First-principles data

DFT (r2SCAN) run on KAu3Hf2O6 in C2/m finished: magnetic moment per atom = 0.0 μB/atom
r2SCAN+U run on Fe7(PO4)6 in P-1 finished: magnetic moment per atom = 0.0 μB/atom